{"compound": "BaHSb", "space_group": "P1", "method": "PBEsol", "remark": "doubtful", "me* [m_e]": 0.19}